Ga<sub>3</sub>CuAs<sub>2</sub>Te<sub>2</sub> in P-4m2 by HSE06+SOC => relaxation-time-normalized electrical conductivity of the undoped crystal at 600 K 0.0012 ×10¹⁸ per Ω m s, relaxation-time-normalized electrical conductivity of the undoped crystal at 900 K 0.037 ×10¹⁸ per Ω m s